{"formula": "β-GeS2", "sg": "P21/c", "case": "Sm on Ge's site, site 4e at 0.17 0.69 0.78", "xc": "r2SCAN+rVV10 with HSE06 band edges", "remark": "4f levels left out", "transition level (+3/+1) below Ec [eV]": 2.73, "acceptor level (0/-1) above Ev [eV]": 1.22, "acceptor level (0/-1) below Ec [eV]": 2.25}
{"formula": "V₄O₉", "sg": "Cmmm", "xc": "r2SCAN+U", "electron m* (∥ c) [m_e]": 0.40, "electron effective mass along a [m_e]": 15}
{"formula": "CrGa₄", "sg": "Im-3m", "xc": "r²SCAN", "rms atomic displacement of chromium per Cartesian direction at 0 K [Å]": 0.034, "rms atomic displacement of gallium per Cartesian direction at 0 K [Å]": 0.043}
{"formula": "Rb₂PbSn₂Se₄", "sg": "C2/m", "xc": "r²SCAN", "volume [A^3/atom]": 32.9}
{"formula": "MnCoGe", "sg": "P-62m", "xc": "r²SCAN", "volume [A^3/atom]": 13.1}
{"formula": "Sr₄Ca", "sg": "R-3m", "xc": "r²SCAN", "crystal density [g/cc]": 2.39, "bulk modulus [GPa]": 13.1, "longitudinal acoustic velocity [km/s]": 2.95, "average elastic wave velocity vm [km/s]": 1.75, "T_Debye [K]": 137}
{"formula": "Nb₃W₂Si₃C(11-20)", "sg": "P6₃/mcm", "xc": "RPBE", "E_ads of CO (RPBE) [eV]": -1.37}
{"formula": "Mg₃V₂O₈", "sg": "R-3m", "xc": "r²SCAN", "ab-plane effective electron mass [m_e]": 9.6, "electron m* (∥ c) [m_e]": 5.8}
{"formula": "HfTaNb(100)", "sg": "I4mm", "case": "8.4 Å film", "xc": "WC", "remark": "doubtful: it includes the strain energy of another functional's geometry", "surface energy per unit area [J/m²]": 2.28}
{"formula": "Ca₄PdPtAu₂P₄", "sg": "Imm2", "xc": "PBEsol", "remark": "doubtful", "DOS within ~0.4 eV of EF [states/eV per atom]": 0.287}
{"formula": "TaON", "sg": "C2/m", "case": "native Ta interstitial", "xc": "r2SCAN with HSE06 band edges", "remark": "further charges may be stable", "transition level (+5/+3) above Ev [eV]": 2.38, "transition level (+5/+3) below Ec [eV]": 0.99, "triple donor level (+3/+2) above Ev [eV]": 2.92, "double donor level (+2/+1) above Ev [eV]": 2.99, "double donor level (+2/+1) below Ec [eV]": 0.38}
{"formula": "K₃Y₂HfS₆", "sg": "C2/m", "xc": "r²SCAN", "yttrium electric field gradient (Vzz) [×10²¹ V/m²]": 1.43, "quadrupole asymmetry parameter for yttrium": 0.06, "hafnium electric field gradient (Vzz) [×10²¹ V/m²]": -1.41, "quadrupole asymmetry parameter for hafnium": 0.31, "size of the Hf NMR quadrupolar coupling CQ [MHz]": 115, "highest Hf NQR frequency [MHz]": 24.3}
{"formula": "NbCu₇", "sg": "Fm-3m", "case": "-1.6% biaxial strain in the (001) plane", "xc": "r²SCAN", "spin polarisation of the electronic states near the Fermi level [%]": 36.27}
{"formula": "YPdAs", "sg": "Pnma", "case": "conduction electrons", "xc": "r2SCAN + spin-orbit coupling", "remark": "The undoped crystal's own electrons and holes change the coefficient by 10 μV/K or more up to 10¹⁹ per cm³ at 300 K, up to 10²⁰ at 600 K and up to 10²⁰ at 900 K, and the second set's often at heavier doping and lower temperature too. Those values hang on the gap, and on giving electrons and holes the same relaxation time. r2SCAN can close a real gap. HSE06 gives these bands a gap of 0.02 eV", "(PF/τ)_max (300 K) [×10¹⁰ W/(m K² s)]": 18, "(PF/τ)_max (600 K) [×10¹⁰ W/(m K² s)]": 42, "(PF/τ)_max (900 K) [×10¹⁰ W/(m K² s)]": 59}
{"formula": "GaAl₄Sb₅", "sg": "Imm2", "case": "conduction electrons", "xc": "HSE06 + spin-orbit coupling", "maximum PF/τ at 300 K with a Seebeck coefficient of at least 100 μV/K in magnitude [×10¹⁰ W/(m K² s)]": 17}
{"formula": "Na₂AuBi", "sg": "Cmcm", "xc": "r2SCAN + spin-orbit coupling", "remark": "The undoped crystal's own electrons and holes change the coefficient by 10 μV/K or more up to 10¹⁸ per cm³ at 300 K, up to 10¹⁹ at 600 K and up to 10²⁰ at 900 K, and the second set's often at heavier doping and lower temperature too. Those values hang on the gap, and on giving electrons and holes the same relaxation time. r2SCAN usually makes a gap too narrow. HSE06 gives these bands a gap of 0.39 eV", "Seebeck coefficient along c at zero doping and T = 300 K [uV/K]": 153, "Seebeck coefficient along c at zero doping and T = 600 K [uV/K]": 65, "Seebeck coefficient along c at zero doping and T = 900 K [uV/K]": 18}